{"formula": "Ba2CuO3", "sg": "Immm", "xc": "PBEsol", "unit-cell volume (12 atoms) [Å³]": 200.9, "volume per atom [Å³]": 16.74}